First-principles data

According to r2SCAN+rVV10, Ag2 P1 Rb1 S1 Se3 [Cm] has an EFG V_zz (Rb) of 1.45 ×10²¹ V/m², an asymmetry parameter of the electric field gradient at Rb of 0.28, an absolute value of eQV_zz/h at the rubidium nucleus of 4.69 MHz, a position of the highest-frequency peak in the rubidium NQR spectrum of 2.38 MHz, an EFG V_zz (Ag) of 8.03 ×10²¹ V/m² and an asymmetry parameter of the electric field gradient at Ag of 0.05. At the r2SCAN level, Sc6As2P3Se [C2/m] shows an EFG V_zz (As) of 0.26 ×10²¹ V/m², an asymmetry parameter of the electric field gradient at As of 0.33, an absolute value of eQV_zz/h at the arsenic nucleus of 1.95 MHz, a position of the highest-frequency peak in the arsenic NQR spectrum of 0.994 MHz, an EFG V_zz (Se) of -1.32 ×10²¹ V/m² and an asymmetry parameter of the electric field gradient at Se of 0.70. According to r2SCAN+rVV10, Au2 S3 Sn1 [Cmc2_1] has an EFG V_zz (Sn) of 6.33 ×10²¹ V/m² and an asymmetry parameter of the electric field gradient at Sn of 0.22. According to r2SCAN, Ag1 As3 O12 Ti2 [R-3c] has an EFG V_zz (As) of 2.60 ×10²¹ V/m², an asymmetry parameter of the electric field gradient at As of 0.47, an absolute value of eQV_zz/h at the arsenic nucleus of 19.6 MHz and a position of the highest-frequency peak in the arsenic NQR spectrum of 10.1 MHz. At the r2SCAN+rVV10 level, Rb4CrS4 [P42/nmc] shows an EFG V_zz (Rb) of 3.31 ×10²¹ V/m², an asymmetry parameter of the electric field gradient at Rb of 0.55, an absolute value of eQV_zz/h at the rubidium nucleus of 10.7 MHz, a position of the highest-frequency peak in the rubidium NQR spectrum of 5.61 MHz, an EFG V_zz (Cr) of 1.39 ×10²¹ V/m² and an asymmetry parameter of the electric field gradient at Cr of 0.00. At the r2SCAN level, ScMoC2 [R-3m] shows an EFG V_zz (Sc) of 0.90 ×10²¹ V/m², an asymmetry parameter of the electric field gradient at Sc of 0.00, an absolute value of eQV_zz/h at the scandium nucleus of 4.80 MHz, a position of the highest-frequency peak in the scandium NQR spectrum of 1.03 MHz, an EFG V_zz (Mo) of -8.76 ×10²¹ V/m² and an asymmetry parameter of the electric field gradient at Mo of 0.00. At the r2SCAN+rVV10 level, Ac1 Ag2 I6 K1 [R-3] shows an EFG V_zz (K) of 0.114 ×10²¹ V/m², an asymmetry parameter of the electric field gradient at K of 0.00, an absolute value of eQV_zz/h at the potassium nucleus of 0.167 MHz, a position of the highest-frequency peak in the potassium NQR spectrum of 0.083 MHz, an EFG V_zz (Ag) of 13.3 ×10²¹ V/m² and an asymmetry parameter of the electric field gradient at Ag of 0.00. At the r2SCAN+rVV10 level, As3 Ba3 In1 [Cmce] shows an EFG V_zz (In) of -4.13 ×10²¹ V/m², an asymmetry parameter of the electric field gradient at In of 0.93, an absolute value of eQV_zz/h at the indium nucleus of 77.0 MHz and a position of the highest-frequency peak in the indium NQR spectrum of 11.9 MHz. At the r2SCAN level, Pd5 Pt6 Zr1 [Immm] shows an EFG V_zz (Zr) of -2.25 ×10²¹ V/m², an asymmetry parameter of the electric field gradient at Zr of 0.63, an absolute value of eQV_zz/h at the zirconium nucleus of 9.60 MHz and a position of the highest-frequency peak in the zirconium NQR spectrum of 2.70 MHz. At the r2SCAN level, manganese thiogallate [I-42m] shows an EFG V_zz (Mn) of -2.84 ×10²¹ V/m², an asymmetry parameter of the electric field gradient at Mn of 0.01, an absolute value of eQV_zz/h at the manganese nucleus of 22.7 MHz, a position of the highest-frequency peak in the manganese NQR spectrum of 6.81 MHz, an EFG V_zz (Ga) of 0.47 ×10²¹ V/m² and an asymmetry parameter of the electric field gradient at Ga of 0.07. According to r2SCAN+rVV10, BaHg3Sb [I4mm] has an EFG V_zz (Ba) of 3.78 ×10²¹ V/m², an asymmetry parameter of the electric field gradient at Ba of 0.00, an absolute value of eQV_zz/h at the barium nucleus of 21.6 MHz, a position of the highest-frequency peak in the barium NQR spectrum of 10.8 MHz, an EFG V_zz (Sb) of 17.5 ×10²¹ V/m² and an asymmetry parameter of the electric field gradient at Sb of 0.00. According to r2SCAN, Y2Pd3AuGe4 [P-4m2] has an EFG V_zz (Y) of 2.59 ×10²¹ V/m² and an asymmetry parameter of the electric field gradient at Y of 0.21. According to r2SCAN, Ag1 Ga2 Zr2 [P4/mbm] has an EFG V_zz (Ga) of -6.27 ×10²¹ V/m², an asymmetry parameter of the electric field gradient at Ga of 0.31, an absolute value of eQV_zz/h at the gallium nucleus of 25.9 MHz and a position of the highest-frequency peak in the gallium NQR spectrum of 13.2 MHz. According to r2SCAN, LaAuZn2Ge [I4mm] has an EFG V_zz (La) of 8.72 ×10²¹ V/m², an asymmetry parameter of the electric field gradient at La of 0.00, an absolute value of eQV_zz/h at the lanthanum nucleus of 43.4 MHz, a position of the highest-frequency peak in the lanthanum NQR spectrum of 9.30 MHz and an asymmetry parameter of the electric field gradient at Zn of 0.99. According to r2SCAN+U, Co1 F8 Fe1 Na2 [Cmmm] has an EFG V_zz (Na) of -0.60 ×10²¹ V/m², an asymmetry parameter of the electric field gradient at Na of 0.21, an absolute value of eQV_zz/h at the sodium nucleus of 1.51 MHz, a position of the highest-frequency peak in the sodium NQR spectrum of 0.762 MHz, an EFG V_zz (Co) of 12.2 ×10²¹ V/m² and an asymmetry parameter of the electric field gradient at Co of 0.18. According to r2SCAN, Al1 Mn1 Ta1 [Imma] has an EFG V_zz (Ta) of -2.26 ×10²¹ V/m², an asymmetry parameter of the electric field gradient at Ta of 0.21, an absolute value of eQV_zz/h at the tantalum nucleus of 173 MHz, a position of the highest-frequency peak in the tantalum NQR spectrum of 37.0 MHz, an EFG V_zz (Mn) of 1.97 ×10²¹ V/m² and an asymmetry parameter of the electric field gradient at Mn of 0.24.